BrCuTe$_{2}$ (space group P2$_{1}$/c) by r2SCAN+rVV10 shifted to the HSE06 gap -> long-wavelength refractive index 3.04, high-frequency dielectric constant 9.24, refractive index at 589 nm 3.69, birefringence in the long-wavelength limit 0.311, Δn at 589 nm 0.364, threshold energy for direct absorption of 1 per micrometer 1.65 eV
LaAgOS (lanthanum silver oxysulfide) (space group P4bm) by r2SCAN shifted to the HSE06 gap -> long-wavelength refractive index 2.45, high-frequency dielectric constant 6.02, refractive index at 589 nm 2.60, birefringence in the long-wavelength limit 0.014, Δn at 589 nm 0.019, threshold energy for direct absorption of 1 per micrometer 2.76 eV
Br$_{9}$P$_{2}$Rb$_{3}$ (space group P$\bar{3}$m1) by r2SCAN+rVV10 shifted to the HSE06 gap -> long-wavelength refractive index 2.34, high-frequency dielectric constant 5.50, refractive index at 589 nm 2.82, birefringence in the long-wavelength limit 0.012, Δn at 589 nm 0.144, threshold energy for direct absorption of 1 per micrometer 2.08 eV
Cl$_{6}$Hg$_{3}$SnTe$_{2}$ (space group C2/m) by r2SCAN+rVV10 shifted to the HSE06 gap -> long-wavelength refractive index 2.35, high-frequency dielectric constant 5.50, refractive index at 589 nm 2.55, birefringence in the long-wavelength limit 0.422, Δn at 589 nm 0.566, Abbe's number 7.6
Br$_{5}$Cl$_{2}$Ge$_{2}$Rb$_{3}$ (space group I4/mmm) by r2SCAN+rVV10 shifted to the HSE06 gap -> long-wavelength refractive index 2.32, high-frequency dielectric constant 5.38, refractive index at 589 nm 2.58, birefringence in the long-wavelength limit 0.444, Δn at 589 nm 0.644, threshold energy for direct absorption of 1 per micrometer 1.34 eV
Cs2TiS3 (space group Cmcm) by r2SCAN+rVV10 shifted to the HSE06 gap -> long-wavelength refractive index 2.23, high-frequency dielectric constant 4.97, refractive index at 589 nm 2.56, birefringence in the long-wavelength limit 0.250, Δn at 589 nm 0.782, threshold energy for direct absorption of 1 per micrometer 2.23 eV
rhombohedral KZnB3H12 (space group R3, no. 146) by r2SCAN shifted to the HSE06 gap -> long-wavelength refractive index 1.52, high-frequency dielectric constant 2.31, refractive index at 589 nm 1.54, birefringence in the long-wavelength limit 0.047, Δn at 589 nm 0.051, Abbe's number 48
Bi$_{3}$GeLi$_{3}$Mg$_{5}$ (space group R3m) by r2SCAN shifted to the HSE06 gap + SOC -> long-wavelength refractive index 3.40, high-frequency dielectric constant 11.5, refractive index at 589 nm 4.16, birefringence in the long-wavelength limit 0.008, Δn at 589 nm 0.101, threshold energy for direct absorption of 1 per micrometer 0.93 eV
Br$_{4}$F$_{2}$NpRb$_{2}$ (space group C2/m) by r2SCAN+rVV10 shifted to the HSE06 gap -> long-wavelength refractive index 1.73, high-frequency dielectric constant 2.99, refractive index at 589 nm 1.76, birefringence in the long-wavelength limit 0.119, Δn at 589 nm 0.138, Abbe's number 32
Cl$_{4}$NaTlZn (space group P2$_{1}$/m) by r2SCAN+rVV10 shifted to the HSE06 gap -> long-wavelength refractive index 1.82, high-frequency dielectric constant 3.30, refractive index at 589 nm 1.86, birefringence in the long-wavelength limit 0.062, Δn at 589 nm 0.069, Abbe's number 31
Cu$_{2}$O$_{6}$Se$_{3}$ (space group P$\bar{1}$) by r2SCAN+rVV10 shifted to the HSE06 gap -> long-wavelength refractive index 3.25, high-frequency dielectric constant 10.6, refractive index at 589 nm 2.39, birefringence in the long-wavelength limit 0.939, Δn at 589 nm 0.777, threshold energy for direct absorption of 1 per micrometer 0.71 eV
Li$_{8}$Mn$_{4}$O$_{11}$ (space group P1) by r2SCAN+U shifted to the HSE06 gap -> long-wavelength refractive index 2.11, high-frequency dielectric constant 4.47, refractive index at 589 nm 2.20, birefringence in the long-wavelength limit 0.147, Δn at 589 nm 0.171, Abbe's number 17
F$_{8}$Sr$_{2}$U (space group C2/m) by r2SCAN+U shifted to the HSE06 gap -> long-wavelength refractive index 1.58, high-frequency dielectric constant 2.49, refractive index at 589 nm 1.59, birefringence in the long-wavelength limit 0.015, Δn at 589 nm 0.015, Abbe's number 79
Na4Y3ScS8 (space group R-3m) by r2SCAN shifted to the HSE06 gap -> long-wavelength refractive index 2.23, high-frequency dielectric constant 4.98, refractive index at 589 nm 2.35, birefringence in the long-wavelength limit 0.118, Δn at 589 nm 0.149, Abbe's number 14
I$_{5}$RbTl$_{4}$ (space group Immm) by r2SCAN shifted to the HSE06 gap + SOC -> long-wavelength refractive index 2.30, high-frequency dielectric constant 5.27, refractive index at 589 nm 2.52, birefringence in the long-wavelength limit 0.021, Δn at 589 nm 0.047, threshold energy for direct absorption of 1 per micrometer 2.57 eV
elpasolite Cs2LiLaCl6 (space group Fm-3m) by r2SCAN+rVV10 shifted to the HSE06 gap -> long-wavelength refractive index 1.70, high-frequency dielectric constant 2.90, refractive index at 589 nm 1.72, Abbe's number 45, threshold energy for direct absorption of 1 per micrometer 6.41 eV, computed absorption threshold measured from the band-gap energy 0.08 eV